Computed values

According to rev-vdW-DF2, grossular (Al₂Ca₃Si₃O₁₂) has a unit-cell volume (160 atoms) of 1680 Å³.

At the DFT-PBEsol level, Tl2InN3O6 (C2) shows a unit-cell volume of 375.2 Å³, a number of atoms in the cell of 24 and a volume per atom of 15.63 Å³.

At the DFT-PBEsol level, Sc₂CO (R3̄m) shows a unit-cell volume (hexagonal axes, Z = 3) of 140.0 Å³.

According to optB88-vdW, Zn₂Hg₃SeTe₄ (R3m) has a unit-cell volume (hexagonal axes) of 947.4 Å³ and a number of formula units Z of 3.

According to r²SCAN+rVV10, Ac₃LiGeTe₃ (I4₁32) has a unit-cell volume of 2261 Å³, a number of atoms in the cell of 64 and a volume per atom of 35.33 Å³.

According to DFT-PBEsol, FeCaOS (Cmc2₁) has a unit-cell volume (Z = 4) of 254.5 Å³ and a volume per atom of 15.91 Å³.

At the DFT-PBEsol level, dicobalt carbide (Pnnm) shows a unit-cell volume of 53.24 Å³, a number of formula units Z of 2 and a volume per atom of 8.873 Å³.

At the rev-vdW-DF2 level, Fe2VSn (Fm-3m) shows a unit-cell volume (16 atoms) of 212.8 Å³.

At the DFT-PBE level, TaMn₂O₆ (P4₂/mnm) shows a unit-cell volume of 188.1 Å³, a number of atoms in the cell of 18 and a volume per atom of 10.45 Å³.

According to DFT-r2SCAN, ZrHf₇O₁₆ (I4̄m2) has a unit-cell volume of 533.8 Å³ and a number of formula units Z of 2.

At the PET-MAD-S 1.6+D3(BJ) (machine-learned potential) level, AgInP2SeS5 (P1) shows a unit-cell volume of 219.9 Å³ and a number of formula units Z of 1.

At the DFT-r2SCAN level, HfYN₂ (P4/mmm) shows a unit-cell volume (4 atoms) of 51.68 Å³.

According to DFT-r2SCAN, As8O11 (P1) has a unit-cell volume of 327.8 Å³ and a number of atoms in the cell of 19.

At the DFT (LDA) level, MgIrLi2 (F-43m) shows a unit-cell volume (Z = 4) of 223.7 Å³.

According to SevenNet-0 (machine-learned potential), ZnAgPt₂ (Pmm2) has a unit-cell volume of 63.29 Å³ and a number of formula units Z of 1.

At the DFT-r2SCAN level, SnTi₆Te₂ (P6̄2m) shows a unit-cell volume of 170.5 Å³ and a number of formula units Z of 1.

According to PET-OMat-S (machine-learned potential), La₂KRbS₄ (C2/m) has a unit-cell volume (16 atoms) of 485.3 Å³.

At the DFT (LDA) level, ZnS2 (Pa-3) shows a unit-cell volume of 197.9 Å³ and a number of formula units Z of 4.

At the PET-MAD-S 1.6 (machine-learned potential) level, Zn₄SeS₂Te (Cm) shows a unit-cell volume of 360.7 Å³ and a number of formula units Z of 2.

According to DFT-r2SCAN, AlGaNi₂ (Fm3̄m) has a unit-cell volume of 188.6 Å³ and a number of atoms in the cell of 16.

At the DFT-r2SCAN level, ScBeCuS₃ (R3m) shows a unit-cell volume (hexagonal axes, Z = 3) of 304.4 Å³ and a volume per atom of 16.91 Å³.

According to DFT-r2SCAN, Ba5Ru4O15 (R-3m) has a unit-cell volume (hexagonal axes) of 1004 Å³ and a number of formula units Z of 3.

According to GFN1-xTB (tight binding), NiSi2 (Fm-3m) has a unit-cell volume (12 atoms) of 179.6 Å³ and a volume per atom of 14.97 Å³.

At the PET-OMat-S (machine-learned potential) level, Fe₃Ti₂TaAs₃ (Amm2) shows a unit-cell volume of 247.5 Å³ and a number of formula units Z of 2.

At the r²SCAN+SOC level, PdZnSb2 (P-3m1) shows a unit-cell volume (4 atoms) of 86.24 Å³.

According to DFT-HSE06, Ti2Cd (I4/mmm) has a unit-cell volume of 109.4 Å³ and a number of formula units Z of 2.

According to PET-MAD-S 1.6 (machine-learned potential), Pb₂Pd (I4/mcm) has a unit-cell volume of 282.8 Å³ and a number of atoms in the cell of 12.

According to r²SCAN+rVV10, AlInZnS₄ (Imma) has a unit-cell volume of 547.1 Å³ and a number of formula units Z of 4.

At the r²SCAN+rVV10 level, NbOF3 (Imm2) shows a unit-cell volume of 128.1 Å³ and a number of atoms in the cell of 10.

According to r²SCAN+rVV10, In₂BaGe₂ (P3̄m1) has a unit-cell volume of 140.2 Å³, a number of formula units Z of 1 and a volume per atom of 28.03 Å³.

At the DFT-r2SCAN level, RbLuSe₂O₈ (C2/m) shows a unit-cell volume (24 atoms) of 429.4 Å³ and a volume per atom of 17.89 Å³.

At the DFT-HSE06 level, Sr5Bi2OSe (P4/mmm) shows a unit-cell volume (Z = 1) of 289.3 Å³.